First-principles data

Ce$_3$EuErN$_5$ (P2$_1$/m) by r²SCAN => unit-cell volume (Z = 2) 317.4 Å³
In2Ga2AlSb5 (R3m) by rev-vdW-DF2 => unit cell volume (hexagonal axes, 30 atoms) 960.5 Å³
monoclinic neodymium orthophosphate by rVV10 => unit cell volume 302.2 Å³, number of atoms in the cell 24, volume per atom 12.59 Å³
BaNiCu (P-6m2) by LDA => conventional cell volume 63.56 Å³, number of formula units Z 1
Sr$_4$Ta$_2$O$_9$ (P$\bar{3}$c1) by HSE => unit cell volume (30 atoms) 458.1 Å³
Y$_3$AlSb$_4$ (Cmmm) by r2SCAN+rVV10 => cell volume 453.1 Å³, number of formula units Z 2
Ca$_2$Ir$_3$ZnAl$_4$ (P$\bar{4}$m2) by r²SCAN => cell volume 181.7 Å³, number of formula units Z 1, volume per atom 18.17 Å³
Nb$_4$FeCu$_3$ (P4/mmm) by GGA-PBEsol => unit cell volume 114.8 Å³, number of atoms in the cell 8, volume per atom 14.35 Å³